Calculated properties

## Cs₂Se₄Si (C2/m)
r2SCAN+rVV10 results
average QTAIM atomic volume of Cs: 39.2 Å3
average QTAIM atomic volume of Si: 8.4 Å3
average QTAIM atomic volume of Se: 38.6 Å3

## Cu2ZnSnS4 (Pmn21), at 300 K
r2SCAN meta-GGA results
phonon frequency below which 50% of the heat is carried for a grain size of 100 nm: 52 1/cm
phonon frequency below which 90% of the heat is carried for a grain size of 100 nm: 108 1/cm

## amorphous Ge24Sb19Se44S13
r2SCAN+rVV10 results
remark: a learned potential made the glass; this method failed its lab check; its conductivities tend to be low
thermal conductivity (Allen-Feldman, 300 K): 0.156 W/m-K
heat diffusivity at room temperature: 0.115 mm²/s

## Cu₂Fe₇Y₃ (R3̄m)
r2SCAN meta-GGA results
calculated band gap: 0.00 eV

## Cl₇Cs₂Mn₂Tl (I4/mmm)
r2SCAN+U+rVV10 results
electron effective mass for density of states calculations: 5.9 m_e
conduction-band effective DOS at room temperature: 3.6e+20 per cm³
energy difference from the first conduction band to the next with the same spin: 0.00 eV
hole mass: 8.3 m_e
valence band DOS mass: 9.2 m_e
effective density of states in the valence band at room temperature: 7e+20 per cm³

## As₄B₅N (Imm2)
PET-OMat-S (machine-learned potential) results
lowest optical-branch frequency at the BZ center (negative for an imaginary mode): -334.6 1/cm

## Ba₂NbO₆U (C2/m)
r2SCAN+U results
m(U): 1.71 Bohr magnetons
m(Nb): 0.42 Bohr magnetons

## C₄HfSc₅ (C2/m)
r2SCAN meta-GGA results
shear elastic modulus: 87.9 GPa
Young's modulus E: 212 GPa
Poisson's ratio: 0.20
theoretical density: 4.82 g/cm3
inverse volume compressibility: 118 GPa
universal anisotropic index: 0.16